First-principles data

Task: estimate the r²SCAN with spin–orbit coupling result for hole-type charge carriers in zinc hydroxide fluoride (Pnma).
Answer: Seebeck coefficient at 300 K (doping 1e+18 per cm³) 656 μV/K, Seebeck coefficient at 300 K (doping 1e+19 per cm³) 458 μV/K, Seebeck coefficient at 300 K (doping 1e+20 per cm³) 264 μV/K and Seebeck coefficient at 300 K (doping 1e+21 per cm³) 95 μV/K

Q: What does r²SCAN with spin–orbit coupling give for conduction electrons in zirconium orthogermanate (I4_1/amd)?
A: The Seebeck coefficient at 300 K (doping 1e+18 per cm³) is -452 μV/K, the Seebeck coefficient at 300 K (doping 1e+19 per cm³) is -259 μV/K, the Seebeck coefficient at 300 K (doping 1e+20 per cm³) is -102 μV/K and the Seebeck coefficient at 300 K (doping 1e+21 per cm³) is -70 μV/K.

Task: estimate the r²SCAN with spin–orbit coupling result for hole-type charge carriers in VCuAg2Te4 (P-42m) (remark: The undoped crystal's own electrons and holes change the coefficient by 10 μV/K or more up to 10¹⁸ per cm³ at 600 K and up to 10¹⁹ at 900 K, and the second set's often at heavier doping and lower temperature too. Those values hang on the gap, and on giving electrons and holes the same relaxation time. r2SCAN usually makes a gap too narrow).
Answer: Seebeck coefficient at 300 K (doping 1e+18 per cm³) 448 μV/K, Seebeck coefficient at 300 K (doping 1e+19 per cm³) 257 μV/K, Seebeck coefficient at 300 K (doping 1e+20 per cm³) 115 μV/K and Seebeck coefficient at 300 K (doping 1e+21 per cm³) 41 μV/K

Task: estimate the HSE06 with spin–orbit coupling result for hole-type charge carriers in Y3SbO3 (C2/m).
Answer: Seebeck coefficient at 300 K (doping 1e+18 per cm³) 522 μV/K, Seebeck coefficient at 300 K (doping 1e+19 per cm³) 326 μV/K, Seebeck coefficient at 300 K (doping 1e+20 per cm³) 144 μV/K and Seebeck coefficient at 300 K (doping 1e+21 per cm³) 31 μV/K

Q: What does r²SCAN with spin–orbit coupling give for hole-type charge carriers in Ag2YSbS4 (P2/m) (remark: The undoped crystal's own electrons and holes change the coefficient by 10 μV/K or more up to 10¹⁸ per cm³ at 600 K and up to 10¹⁹ at 900 K, and the second set's often at heavier doping and lower temperature too. Those values hang on the gap, and on giving electrons and holes the same relaxation time. r2SCAN usually makes a gap too narrow. HSE06 gives these bands a gap of 0.79 eV)?
A: The Seebeck coefficient at 300 K (doping 1e+18 per cm³) is 379 μV/K, the Seebeck coefficient at 300 K (doping 1e+19 per cm³) is 198 μV/K, the Seebeck coefficient at 300 K (doping 1e+20 per cm³) is 115 μV/K and the Seebeck coefficient at 300 K (doping 1e+21 per cm³) is 46 μV/K.

Q: What does HSE06 with spin–orbit coupling give for conduction electrons in Nb3S5 (P1)?
A: The Seebeck coefficient at 300 K (doping 1e+18 per cm³) is 19 μV/K, the Seebeck coefficient at 300 K (doping 1e+19 per cm³) is 14 μV/K, the Seebeck coefficient at 300 K (doping 1e+20 per cm³) is -29 μV/K and the Seebeck coefficient at 300 K (doping 1e+21 per cm³) is -34 μV/K.

Task: estimate the HSE06 with spin–orbit coupling result for conduction electrons in scandium oxysulphide (P6_3/mmc).
Answer: Seebeck coefficient at 300 K (doping 1e+18 per cm³) -518 μV/K, Seebeck coefficient at 300 K (doping 1e+19 per cm³) -322 μV/K, Seebeck coefficient at 300 K (doping 1e+20 per cm³) -141 μV/K and Seebeck coefficient at 300 K (doping 1e+21 per cm³) -36 μV/K

Q: What does r²SCAN with spin–orbit coupling give for hole-type charge carriers in HgMg3S4 (Pmn2_1)?
A: The Seebeck coefficient at 300 K (doping 1e+18 per cm³) is 626 μV/K, the Seebeck coefficient at 300 K (doping 1e+19 per cm³) is 430 μV/K, the Seebeck coefficient at 300 K (doping 1e+20 per cm³) is 248 μV/K and the Seebeck coefficient at 300 K (doping 1e+21 per cm³) is 108 μV/K.

Q: What does r²SCAN with spin–orbit coupling give for hole-type charge carriers in AlCuTeSe (I2_12_12_1) (remark: The undoped crystal's own electrons and holes change the coefficient by 10 μV/K or more up to 10¹⁸ per cm³ at 900 K, and the second set's often at heavier doping and lower temperature too. Those values hang on the gap, and on giving electrons and holes the same relaxation time. r2SCAN usually makes a gap too narrow. HSE06 gives these bands a gap of 1.70 eV)?
A: The Seebeck coefficient at 300 K (doping 1e+18 per cm³) is 497 μV/K, the Seebeck coefficient at 300 K (doping 1e+19 per cm³) is 307 μV/K, the Seebeck coefficient at 300 K (doping 1e+20 per cm³) is 148 μV/K and the Seebeck coefficient at 300 K (doping 1e+21 per cm³) is 75 μV/K.

Task: estimate the HSE06 with spin–orbit coupling result for conduction electrons in CuK5Sb2 (R-3m).
Answer: Seebeck coefficient at 300 K (doping 1e+18 per cm³) -290 μV/K, Seebeck coefficient at 300 K (doping 1e+19 per cm³) -117 μV/K and Seebeck coefficient at 300 K (doping 1e+20 per cm³) -40 μV/K

Task: estimate the r²SCAN with spin–orbit coupling result for hole-type charge carriers in Zr6O11 (Pmm2) (remark: The undoped crystal's own electrons and holes change the coefficient by 10 μV/K or more up to 10¹⁸ per cm³ at 600 K and up to 10¹⁹ at 900 K, and the second set's often at heavier doping and lower temperature too. Those values hang on the gap, and on giving electrons and holes the same relaxation time. r2SCAN usually makes a gap too narrow. HSE06 gives these bands a gap of 1.15 eV).
Answer: Seebeck coefficient at 300 K (doping 1e+18 per cm³) 559 μV/K, Seebeck coefficient at 300 K (doping 1e+19 per cm³) 361 μV/K, Seebeck coefficient at 300 K (doping 1e+20 per cm³) 164 μV/K and Seebeck coefficient at 300 K (doping 1e+21 per cm³) 37 μV/K

Task: estimate the r²SCAN with spin–orbit coupling result for hole-type charge carriers in shandite SnInCo3S2 (remark: The undoped crystal's own electrons and holes change the coefficient by 10 μV/K or more up to 10¹⁹ per cm³ at 300 K, up to 10²⁰ at 600 K and up to 10²¹ at 900 K, and the second set's often at heavier doping and lower temperature too. Those values hang on the gap, and on giving electrons and holes the same relaxation time. r2SCAN usually makes a gap too narrow. HSE06 gives these bands a gap of 0.62 eV).
Answer: Seebeck coefficient at 300 K (doping 1e+18 per cm³) 245 μV/K, Seebeck coefficient at 300 K (doping 1e+19 per cm³) 374 μV/K, Seebeck coefficient at 300 K (doping 1e+20 per cm³) 207 μV/K and Seebeck coefficient at 300 K (doping 1e+21 per cm³) 65 μV/K

Q: What does r²SCAN with spin–orbit coupling give for electrons in Sr2SnO4 (P42/ncm)?
A: The Seebeck coefficient at 300 K (doping 1e+18 per cm³) is -377 μV/K, the Seebeck coefficient at 300 K (doping 1e+19 per cm³) is -189 μV/K and the Seebeck coefficient at 300 K (doping 1e+20 per cm³) is -58 μV/K.

Q: What does HSE06 with spin–orbit coupling give for conduction electrons in AlInS3 (Cmc2_1)?
A: The Seebeck coefficient at 300 K (doping 1e+18 per cm³) is -356 μV/K, the Seebeck coefficient at 300 K (doping 1e+19 per cm³) is -171 μV/K, the Seebeck coefficient at 300 K (doping 1e+20 per cm³) is -57 μV/K and the Seebeck coefficient at 300 K (doping 1e+21 per cm³) is -57 μV/K.

Task: estimate the HSE06 with spin–orbit coupling result for conduction electrons in TlC3H2S (P-1).
Answer: Seebeck coefficient at 300 K (doping 1e+18 per cm³) -456 μV/K, Seebeck coefficient at 300 K (doping 1e+19 per cm³) -266 μV/K, Seebeck coefficient at 300 K (doping 1e+20 per cm³) -129 μV/K and Seebeck coefficient at 300 K (doping 1e+21 per cm³) -56 μV/K

Task: estimate the r²SCAN with spin–orbit coupling result for electrons in MgCd3S4 (P-43m).
Answer: Seebeck coefficient at 300 K (doping 1e+18 per cm³) -290 μV/K, Seebeck coefficient at 300 K (doping 1e+19 per cm³) -119 μV/K and Seebeck coefficient at 300 K (doping 1e+20 per cm³) -32 μV/K

Task: estimate the HSE06 with spin–orbit coupling result for conduction electrons in vacancy-ordered double perovskite cesium hexaiodohafnate.
Answer: Seebeck coefficient at 300 K (doping 1e+18 per cm³) -670 μV/K, Seebeck coefficient at 300 K (doping 1e+19 per cm³) -472 μV/K, Seebeck coefficient at 300 K (doping 1e+20 per cm³) -276 μV/K and Seebeck coefficient at 300 K (doping 1e+21 per cm³) -90 μV/K

Q: What does r²SCAN with spin–orbit coupling give for conduction electrons in Cu2ThSi2 (I4/mmm) (remark: The undoped crystal's own electrons and holes change the coefficient by 10 μV/K or more up to 10²¹ per cm³ at 300 K, up to 10²¹ at 600 K and up to 10²¹ at 900 K, and the second set's often at heavier doping and lower temperature too. Those values, of which some even have their sign reversed, hang on the overlap, and on giving electrons and holes the same relaxation time. r2SCAN can close a real gap)?
A: The Seebeck coefficient at 300 K (doping 1e+18 per cm³) is 3 μV/K, the Seebeck coefficient at 300 K (doping 1e+19 per cm³) is 3 μV/K, the Seebeck coefficient at 300 K (doping 1e+20 per cm³) is 3 μV/K and the Seebeck coefficient at 300 K (doping 1e+21 per cm³) is -2 μV/K.

Task: estimate the r²SCAN with spin–orbit coupling result for conduction electrons in InVO8Se2 (Pm).
Answer: Seebeck coefficient at 300 K (doping 1e+18 per cm³) -726 μV/K, Seebeck coefficient at 300 K (doping 1e+19 per cm³) -528 μV/K, Seebeck coefficient at 300 K (doping 1e+20 per cm³) -328 μV/K and Seebeck coefficient at 300 K (doping 1e+21 per cm³) -117 μV/K

Task: estimate the HSE06 with spin–orbit coupling result for hole-type charge carriers in TaGaBaO5 (C2/c).
Answer: Seebeck coefficient at 300 K (doping 1e+18 per cm³) 708 μV/K, Seebeck coefficient at 300 K (doping 1e+19 per cm³) 510 μV/K, Seebeck coefficient at 300 K (doping 1e+20 per cm³) 313 μV/K and Seebeck coefficient at 300 K (doping 1e+21 per cm³) 124 μV/K

Q: What does r²SCAN with spin–orbit coupling give for hole-type charge carriers in In2Ag2Te3Se (C2) (remark: The undoped crystal's own electrons and holes change the coefficient by 10 μV/K or more up to 10¹⁸ per cm³ at 600 K and up to 10¹⁹ at 900 K, and the second set's often at heavier doping and lower temperature too. Those values, of which some even have their sign reversed, hang on the gap, and on giving electrons and holes the same relaxation time. r2SCAN usually makes a gap too narrow. HSE06 gives these bands a gap of 0.79 eV)?
A: The Seebeck coefficient at 300 K (doping 1e+18 per cm³) is 419 μV/K, the Seebeck coefficient at 300 K (doping 1e+19 per cm³) is 241 μV/K, the Seebeck coefficient at 300 K (doping 1e+20 per cm³) is 111 μV/K and the Seebeck coefficient at 300 K (doping 1e+21 per cm³) is 36 μV/K.

Q: What does r²SCAN with spin–orbit coupling give for conduction electrons in Al2Ba3S6 (C2/c)?
A: The Seebeck coefficient at 300 K (doping 1e+18 per cm³) is -603 μV/K, the Seebeck coefficient at 300 K (doping 1e+19 per cm³) is -405 μV/K, the Seebeck coefficient at 300 K (doping 1e+20 per cm³) is -213 μV/K and the Seebeck coefficient at 300 K (doping 1e+21 per cm³) is -65 μV/K.

Q: What does r²SCAN with spin–orbit coupling give for hole-type charge carriers in silicon(IV) oxide (C222_1)?
A: The Seebeck coefficient at 300 K (doping 1e+18 per cm³) is 698 μV/K, the Seebeck coefficient at 300 K (doping 1e+19 per cm³) is 500 μV/K, the Seebeck coefficient at 300 K (doping 1e+20 per cm³) is 301 μV/K and the Seebeck coefficient at 300 K (doping 1e+21 per cm³) is 112 μV/K.

Task: estimate the HSE06 with spin–orbit coupling result for electrons in Ba4Mg(CN2)4F2 (P21/c).
Answer: Seebeck coefficient at 300 K (doping 1e+18 per cm³) -595 μV/K, Seebeck coefficient at 300 K (doping 1e+19 per cm³) -397 μV/K, Seebeck coefficient at 300 K (doping 1e+20 per cm³) -205 μV/K and Seebeck coefficient at 300 K (doping 1e+21 per cm³) -61 μV/K

Q: What does HSE06 with spin–orbit coupling give for electrons in Si2Se3S (Cm)?
A: The Seebeck coefficient at 300 K (doping 1e+18 per cm³) is -485 μV/K, the Seebeck coefficient at 300 K (doping 1e+19 per cm³) is -290 μV/K, the Seebeck coefficient at 300 K (doping 1e+20 per cm³) is -116 μV/K and the Seebeck coefficient at 300 K (doping 1e+21 per cm³) is -32 μV/K.

Task: estimate the r²SCAN with spin–orbit coupling result for hole-type charge carriers in plumbic oxide (C2/m) (remark: The undoped crystal's own electrons and holes change the coefficient by 10 μV/K or more up to 10¹⁹ per cm³ at 300 K, up to 10²⁰ at 600 K and up to 10²¹ at 900 K, and the second set's often at heavier doping and lower temperature too. Those values, of which some even have their sign reversed, hang on the gap, and on giving electrons and holes the same relaxation time. r2SCAN usually makes a gap too narrow. HSE06 gives these bands a gap of 0.77 eV).
Answer: Seebeck coefficient at 300 K (doping 1e+18 per cm³) -146 μV/K, Seebeck coefficient at 300 K (doping 1e+19 per cm³) 80 μV/K, Seebeck coefficient at 300 K (doping 1e+20 per cm³) 271 μV/K and Seebeck coefficient at 300 K (doping 1e+21 per cm³) 143 μV/K

Task: estimate the r²SCAN with spin–orbit coupling result for hole-type charge carriers in Ta3Bi7O18 (C2/m).
Answer: Seebeck coefficient at 300 K (doping 1e+18 per cm³) 612 μV/K, Seebeck coefficient at 300 K (doping 1e+19 per cm³) 414 μV/K, Seebeck coefficient at 300 K (doping 1e+20 per cm³) 217 μV/K and Seebeck coefficient at 300 K (doping 1e+21 per cm³) 39 μV/K

Q: What does r²SCAN with spin–orbit coupling give for hole-type charge carriers in Ag2GeSeS2 (Cmc2_1) (remark: The undoped crystal's own electrons and holes change the coefficient by 10 μV/K or more up to 10¹⁹ per cm³ at 900 K, and the second set's often at heavier doping and lower temperature too. Those values hang on the gap, and on giving electrons and holes the same relaxation time. r2SCAN usually makes a gap too narrow. HSE06 gives these bands a gap of 1.45 eV)?
A: The Seebeck coefficient at 300 K (doping 1e+18 per cm³) is 560 μV/K, the Seebeck coefficient at 300 K (doping 1e+19 per cm³) is 365 μV/K, the Seebeck coefficient at 300 K (doping 1e+20 per cm³) is 190 μV/K and the Seebeck coefficient at 300 K (doping 1e+21 per cm³) is 68 μV/K.

Task: estimate the HSE06 with spin–orbit coupling result for conduction electrons in CuAg2AsO4 (P1).
Answer: Seebeck coefficient at 300 K (doping 1e+18 per cm³) -443 μV/K, Seebeck coefficient at 300 K (doping 1e+19 per cm³) -249 μV/K and Seebeck coefficient at 300 K (doping 1e+20 per cm³) -85 μV/K

Q: What does HSE06 with spin–orbit coupling give for conduction electrons in caesium tribromide (Pnma) (remark: The electrons are so heavy that they may hop rather than move in bands, which the calculation assumes)?
A: The Seebeck coefficient at 300 K (doping 1e+18 per cm³) is -736 μV/K, the Seebeck coefficient at 300 K (doping 1e+19 per cm³) is -537 μV/K, the Seebeck coefficient at 300 K (doping 1e+20 per cm³) is -340 μV/K and the Seebeck coefficient at 300 K (doping 1e+21 per cm³) is -149 μV/K.

Q: What does r²SCAN with spin–orbit coupling give for conduction electrons in orthorhombic mercury monoxide?
A: The Seebeck coefficient at 300 K (doping 1e+18 per cm³) is -604 μV/K, the Seebeck coefficient at 300 K (doping 1e+19 per cm³) is -406 μV/K, the Seebeck coefficient at 300 K (doping 1e+20 per cm³) is -211 μV/K and the Seebeck coefficient at 300 K (doping 1e+21 per cm³) is -45 μV/K.

Task: estimate the HSE06 with spin–orbit coupling result for conduction electrons in In3Y2LaTe6 (C2/m).
Answer: Seebeck coefficient at 300 K (doping 1e+18 per cm³) -552 μV/K, Seebeck coefficient at 300 K (doping 1e+19 per cm³) -365 μV/K, Seebeck coefficient at 300 K (doping 1e+20 per cm³) -182 μV/K and Seebeck coefficient at 300 K (doping 1e+21 per cm³) -47 μV/K